When AlSc3Ru2 (P4/mmm, No. 123) is calculated with r²SCAN, the phonon resistivity ρph perpendicular to c at T = 300 K is 8.020 uOhm cm, the phonon-limited electrical resistivity ρc at 300 K is 19.08 uOhm cm, the EPC constant λ is 0.240 and the electronic mean free path ℓ at 300 K is 14.07 nm. When TaAgAl (I4mm, No. 107) (in the TaPtAl lattice) is calculated with r²SCAN, the phonon resistivity ρph perpendicular to c at T = 300 K is 19.52 uOhm cm, the phonon-limited electrical resistivity ρc at 300 K is 70.98 uOhm cm, the EPC constant λ is 0.488 and the electronic mean free path ℓ at 300 K is 7.354 nm. We ran r²SCAN on BaZn2GaSn (I4mm, No. 107) and found that its phonon resistivity ρph perpendicular to c at T = 300 K is 25.68 uOhm cm, its phonon-limited electrical resistivity ρc at 300 K is 34.55 uOhm cm, its EPC constant λ is 0.522 and its electronic mean free path ℓ at 300 K is 7.234 nm.